compound	symmetry	system	theory	remark	result
BaAlNbO5	C2/c, monoclinic	missing oxygen atom (v_{O}), crystallographic site 8f, atomic coordinates (0.2, 0.43, 0.9)	HSE06	further charges may be stable	(+2/+1) double donor level above the valence band 3.98 eV; (+2/+1) double donor level below the conduction band 0.50 eV
BeCdSi2P4	I-4, tetragonal	silicon-site aluminum (Al_{Si}), 2b site (0, 0, 0.5)	r²SCAN with HSE06 band edges	-	(0/-1) acceptor level above the valence band 0.16 eV; (0/-1) acceptor level below the conduction band 1.90 eV
chalcopyrite AgGaS2	I-42d	Sr on Ag's site	HSE06	-	(+1/0) donor level above the valence band 2.25 eV; (+1/0) donor level below the conduction band 0.03 eV
sinoite (Si2ON2)	-	oxygen-site hydrogen (H_{O})	DD-RSH-CAM	further charges may be stable	(+1/0) donor level above the valence band 4.85 eV; (+1/0) donor level below the conduction band 3.28 eV; (0/-1) acceptor level above the valence band 5.04 eV; (0/-1) acceptor level below the conduction band 3.10 eV
h-BN	P63/mmc	Al on B's site next to N on B's site	HSE06	some electrons of Al_B–N_B(-2) may be the host's own; the host may rearrange around Al_B–N_B(-2)	(0/-2) transition level above the valence band 4.87 eV; (0/-2) transition level below the conduction band 0.68 eV
ordered Ge0.125Si0.875	P-43m, cubic	germanium-site aluminum (Al_{Ge})	DD-RSH-CAM	-	(0/-1) acceptor level above the valence band 0.05 eV; (0/-1) acceptor level below the conduction band 0.89 eV
CdI2-type NiO2	-	nickel interstitial (Ni_{i})	HSE06	further charges may be stable	(+2/+1) double donor level above the valence band 2.06 eV; (+2/+1) double donor level below the conduction band 0.42 eV
SrZn2O3	Immm, orthorhombic	zinc-site aluminum (Al_{Zn})	r²SCAN with HSE06 band edges	further charges may be stable	(+1/0) donor level above the valence band 2.97 eV; (+1/0) donor level below the conduction band 0.01 eV
Ba(N3)2	P21/m	O on N's site, site 2e at 0.78 0.25 0.58	HSE06	-	(+1/0) donor level above the valence band 2.07 eV; (+1/0) donor level below the conduction band 3.02 eV; (0/-1) acceptor level above the valence band 3.02 eV; (0/-1) acceptor level below the conduction band 2.07 eV
Al5C3N	P6_3mc, hexagonal	carbon-site phosphorus (P_{C}), site at 0 0 0.35, multiplicity 2, Wyckoff letter a	r²SCAN with HSE06 band edges	-	(+1/0) donor level above the valence band 1.62 eV; (+1/0) donor level below the conduction band 0.01 eV
ordered Sc0.25Ga0.75N	Cm, monoclinic	missing nitrogen atom (v_{N}), site at 0.06 0 0.71, multiplicity 2, Wyckoff letter a	DD-RSH-CAM	further charges may be stable	(0/-1) acceptor level above the valence band 3.62 eV; (0/-1) acceptor level below the conduction band 0.13 eV
alpha-quartz SiO2	P3_221, trigonal	silicon-site hafnium next to oxygen-site carbon (Hf_{Si}–C_{O})	HSE06	C_O–Hf_Si(-1) has rearranged away from the named sites	(0/-1) acceptor level above the valence band 4.06 eV; (0/-1) acceptor level below the conduction band 3.72 eV